First-principles data

When Na15Ba12MoAs16 (Cm) is calculated with r2SCAN+rVV10 (remark: the magnetic order is undecided), the magnetic moment is 2.24 μB/formula unit.
We ran r²SCAN on Mg3Co2Ru (Fd-3m) and found that its magnetic moment is 3.64 μB/formula unit.
We ran HSE06 on InCrCu2O4 (C2/m) (remark: not the ground state) and found that its magnetic moment is 0.00 μB/formula unit.
When MnMgSTe (P4/mmm) is calculated with rVV10+SOC (remark: not the ground state), the magnetic moment is 4.49 μB/formula unit.
When Ti3Se2S2Cl4 (P2) is calculated with HSEsol, the magnetic moment is 0.00 μB/formula unit.
We ran r²SCAN on orthorhombic FeCaO3 (remark: the magnetic order is undecided) and found that its magnetic moment is 0.00 μB/formula unit.
When CoMn2O6H (Pmn21) is calculated with r2SCAN+rVV10, the magnetic moment is 0.00 μB/formula unit.
We ran r²SCAN on Bi2Pd2Ni (P-6m2) and found that its magnetic moment is 0.00 μB/formula unit.
When IrEuSi3 (I4mm) is calculated with GGA-PBE, the magnetic moment is 0.00 μB/formula unit.
When Ni8Co (I4/mmm) is calculated with r²SCAN, the magnetic moment is 7.87 μB/formula unit.
When K3Cs (P63/mmc) is calculated with r2SCAN+rVV10 (remark: the magnetic order is undecided), the magnetic moment is 0.5 μB/formula unit.
When ZnPt5Rh4 (P4/mmm) is calculated with r²SCAN, the magnetic moment is 0.00 μB/formula unit.
We ran r2SCAN+rVV10 on ZrFe4Pd (F-43m) and found that its magnetic moment is 9.59 μB/formula unit.
When BiIn2Se (P4/mmm) is calculated with r2SCAN+rVV10, the magnetic moment is 0.00 μB/formula unit.
When NiPdGe (P4/nmm) is calculated with r²SCAN, the magnetic moment is 0.00 μB/formula unit.
We ran r²SCAN on Zn3Co4 (I4/mmm) and found that its magnetic moment is 6.62 μB/formula unit.
When VTaO4 (Cmmm) is calculated with GGA-PBEsol (remark: other calculations of this phase find no net moment), the magnetic moment is 1.95 μB/formula unit.
When CoNaRb2O4 (I-42m) is calculated with GGA-PBE, the magnetic moment is 0.00 μB/formula unit.
When Al4Ni2Mn (R-3m) is calculated with r²SCAN, the magnetic moment is 0.00 μB/formula unit.
When AuRbBr3Cl (P-1) is calculated with r2SCAN+rVV10, the magnetic moment is 0.00 μB/formula unit.
We ran r²SCAN on WIr2O6 (P42/mnm) and found that its magnetic moment is 0.00 μB/formula unit.
When Ir3Pa3Sb4 (I-43d) is calculated with r²SCAN, the magnetic moment is 0.00 μB/formula unit.
When Ca2Ge2O8 (P1) is calculated with r²SCAN (remark: the magnetic order is undecided), the magnetic moment is 0.33 μB/formula unit.
When MoVSr2O6 (P21/c) is calculated with r2SCAN+U, the magnetic moment is 0.00 μB/formula unit.